Calculated properties

Task: estimate the r2SCAN result for RbIrO4 (C2/c, #15).
Answer: mean electron effective mass 11.00 m_e

Task: estimate the AM05+U result for ordered Sr0.5Ca0.5ZnTeO5 (C2, #5).
Answer: mean electron effective mass 0.37 m_e

Task: estimate the r2SCAN result for ordered Na0.5Li0.5Te0.5S1.5 (P21/m, #11).
Answer: mean electron effective mass 0.34 m_e

Task: estimate the HSE06 result for MgCu2GeSeTe3 (Cm, #8) (remark: doubtful).
Answer: mean electron effective mass 0.31 m_e

Task: estimate the r2SCAN result for BiAmO2Cl2 (P4mm, #99).
Answer: mean electron effective mass 2.20 m_e

Q: What does GLLB-SC give for InS (Pnnm) (-3% uniaxial strain along [100])?
A: The mean electron effective mass is 0.42 m_e.
In the lab, unstrained InS (orthorhombic, Pnnm) shows an electron mass of 0.4 m_e.

Q: What does r2SCAN+rVV10 give for CsLi2BiI6 (R-3, #148)?
A: The mean electron effective mass is 2.60 m_e.

Q: What does WC give for Cs2KAu3C6 (C2/m, #12)?
A: The mean electron effective mass is 0.44 m_e.

Task: estimate the r2SCAN result for GdYCF2 (P3m1).
Answer: mean electron effective mass 0.66 m_e

Task: estimate the r2SCAN+U+rVV10 result for Li2Mn2Cl7 (C2/m, #12).
Answer: mean electron effective mass 1.20 m_e

Q: What does r2SCAN give for BiO2 (bismuth tetroxide) (Pmc21, #26)?
A: The mean electron effective mass is 1.30 m_e.

Task: estimate the rVV10 result for Au4H4SeS3 (Cm, #8).
Answer: mean electron effective mass 0.36 m_e